When Fe2NiB2 (Immm) is calculated with DFT (PBEsol) (remark: another spin order may be lower), the magnetic moment is 3.64 μB per formula unit. We ran r2SCAN+rVV10 on MgCsP (No. 129) and found that its magnetic moment is 0.00 μB per formula unit. We ran r2SCAN+rVV10 on KTh2Ga2Ge2N2 (R-3m) (remark: the magnetic order is undecided) and found that its magnetic moment is 0.34 μB per formula unit. We ran hybrid DFT (HSE06) on DyFe3B2 (P6/mmm) (remark: another spin order may be lower) and found that its magnetic moment is 11.42 μB per formula unit. We ran DFT (r2SCAN) on Li4Hf4Os3 (I4/mmm) and found that its magnetic moment is 0.00 μB per formula unit. When Ta<sub>2</sub>BiLuO<sub>8</sub> (No. 3) is calculated with DFT (r2SCAN), the magnetic moment is 0.00 μB per formula unit. We ran r2SCAN+rVV10 on Cr<sub>2</sub>Tl<sub>2</sub>GeSe<sub>6</sub> (No. 12) and found that its magnetic moment is 0.00 μB per formula unit. We ran r2SCAN+U on triclinic CuMgTi<sub>2</sub>O<sub>6</sub> (P-1, triclinic) and found that its magnetic moment is 0.00 μB per formula unit. When ZnCu<sub>4</sub>MgSc<sub>4</sub> (No. 83) is calculated with DFT (r2SCAN), the magnetic moment is 0.00 μB per formula unit. We ran WC on Sn<sub>4</sub>Mn (No. 69) and found that its magnetic moment is 0.00 μB per formula unit. We ran r2SCAN+U on VSrO<sub>3</sub> (No. 11) and found that its magnetic moment is 1.0 μB per formula unit. When Al<sub>72</sub>AgLa<sub>23</sub> (No. 187) is calculated with DFT (r2SCAN), the magnetic moment is 0.00 μB per formula unit. We ran r2SCAN+rVV10 on Nb<sub>2</sub>HgTe<sub>4</sub> (No. 156) (remark: the magnetic order is undecided) and found that its magnetic moment is 0.00 μB per formula unit. When Ni<sub>13</sub>Co<sub>2</sub> (No. 2) is calculated with DFT (PBEsol), the magnetic moment is 11.47 μB per formula unit. When CuCo (No. 166) is calculated with DFT (LDA) (remark: other calculations of this phase find no net moment), the magnetic moment is 1.44 μB per formula unit. When Mg<sub>2</sub>LiRbF<sub>6</sub> (No. 123) is calculated with DFT (r2SCAN), the magnetic moment is 0.00 μB per formula unit.